Computed values

Q: What does PBEsol+D4 give for tetragonal Li$_2$AuPSe$_4$ in #121?
A: The unit-cell volume (Z = 2) is 348.7 Å³ and the volume per atom is 21.80 Å³.

Q: What does r2SCAN+rVV10 give for Fe2HfSe4 in C2/m?
A: The unit cell volume (14 atoms) is 287.0 Å³ and the volume per atom is 20.50 Å³.

Task: estimate the GGA-PBEsol result for tetragonal CuRbCs$_4$O$_2$Se in #123.
Answer: volume of the unit cell (9 atoms) 303.4 Å³

Task: estimate the rMS-RPBEl result for TiGeO4 in Cmmm.
Answer: conventional cell volume 122.4 Å³ and number of atoms in the cell 12

Q: What does GGA-PBEsol give for orthorhombic Cd$_3$S$_2$Te in #36?
A: The unit cell volume (Z = 4) is 660.0 Å³ and the volume per atom is 27.50 Å³.

Q: What does r2SCAN+rVV10 give for trigonal Mo$_2$HgTe$_4$ in #164?
A: The unit cell volume (7 atoms) is 185.6 Å³.

Q: What does SevenNet-l3i5 (machine-learned potential) give for LaMoN3 in Pmc21?
A: The volume of the conventional unit cell (10 atoms) is 145.6 Å³.

Q: What does r²SCAN give for Ca7W4O19 in C2/m?
A: The cell volume is 726.0 Å³ and the number of atoms in the cell is 60.

Q: What does MACE-MPA-0 (machine-learned potential) give for GeO2 in I41/amd?
A: The cell volume V (12 atoms) is 130.1 Å³ and the volume per atom is 10.84 Å³.

Q: What does r²SCAN give for hexagonal SnNi in #191?
A: The unit cell volume (Z = 3) is 102.2 Å³.

Q: What does DFT-LDA give for AlSb?
A: The unit-cell volume (8 atoms) is 227.3 Å³.

Q: What does rVV10 give for ZrSnS2Se2 in Pmn21?
A: The unit cell volume (12 atoms) is 304.6 Å³.

Q: What does HSE give for monoclinic ZnY$_2$Si in #12?
A: The unit-cell volume is 175.5 Å³ and the number of formula units Z is 2.

Task: estimate the MACE-MPA-0 (machine-learned potential) result for Mo3Ru2Cu3 in R32.
Answer: unit-cell volume (hexagonal axes) 338.5 Å³, number of atoms in the cell 24 and volume per atom 14.11 Å³

Task: estimate the SevenNet-l3i5 (machine-learned potential) result for orthorhombic Ni$_6$PtCr in #69.
Answer: unit cell volume (32 atoms) 368.4 Å³

Q: What does r2SCAN+rVV10 give for monoclinic Al$_2$Ag$_2$TeSe$_3$ in #5?
A: The unit-cell volume is 411.0 Å³ and the number of formula units Z is 2.